Crystal & Space group & System & Method & Remark & Result \\
\hline
CuBS2 & Pna21, orthorhombic & - & r²SCAN+rVV10 & - & calculated density 4.11 g/cc; energy relative to the most stable decomposition products -19 meV/atom; atomization energy per atom 4.59 eV atom⁻¹ \\
Zr2TiNb2N5 & I4mm, tetragonal & oxygen at the nitrogen position (next to 2 Nb and 4 Zr), substituted fraction x = 1/25 & r2SCAN meta-GGA & - & cell length a 3.163 Å; cell length c 22.23 Å; doped-site bond distance d_avg, averaged over the 6 nearest neighbours 2.322 Å; atomic volume change ΔΩ/Ω_0 0.416 % \\
BaSnS3 & Pnma, orthorhombic & potassium at the barium position & r²SCAN+rVV10 with HSE06 band edges & further charges may be stable & (-/+) transition level above the valence band 0.28 eV; (-/+) transition level below the conduction band 1.41 eV \\
Ba3ZnTiWO9 & P63mc, hexagonal & - & r2SCAN meta-GGA & - & effective LO phonon energy ħω_LO 57 meV \\
LaAgN & P4/nmm, tetragonal & - & MACE-MPA-0 (machine-learned potential) & doubtful: it relaxed to a cell whose proportions differ from the given one's by over 8% & stiffness matrix element C11 42.03 GPa; stiffness matrix element C12 45.94 GPa; stiffness matrix element C13 9.68 GPa; stiffness matrix element C33 41.32 GPa; stiffness matrix element C44 -1.73 GPa \\
Ba2NbVO6 & I4/mmm & neutral O vacancy, O-rich & r2SCAN meta-GGA & - & formation energy 5.22 eV \\
ordered Ta0.5Nb0.5CrCo & Imm2, orthorhombic & - & r2SCAN meta-GGA & - & cell volume per atom 13.0 A^3/atom \\
Mg5HgO6 & P-3m1, trigonal & - & DFT-LDA & - & electron effective mass m* 0.46 m_e \\